First-principles data

- UInSrBr₆ (P-31c, #163): r2SCAN+U theoretical smallest direct band-gap energy Eg,dir 2.36 eV, theoretical electronic band gap Eg with SOC included 2.08 eV
- film of InN(10-10) (P6₃mc) on C(100) (Fd-3m), lattice match 3: r2SCAN+rVV10 (remark: this method missed its lab check) valence band offset (film relative to the substrate) -0.50 eV, conduction band offset (film relative to the substrate) -4.79 eV
- ScZr5 (Amm2): DFT-r2SCAN Sc 3d PDOS at EF (states/eV/Sc atom) 0.49, Zr 4d PDOS at EF (states/eV/Zr atom) 0.64
- ordered CaNi₂Ge₁.₅Si₀.₅ (P-4m2, #115): DFT-r2SCAN Ca 3d PDOS at EF (states/eV/Ca atom) 0.34, Ni 3d PDOS at EF (states/eV/Ni atom) 0.55, Ge 4s PDOS at EF (states/eV/Ge atom) 0.034, Ge 4p PDOS at EF (states/eV/Ge atom) 0.42, Si 3p PDOS at EF (states/eV/Si atom) 0.30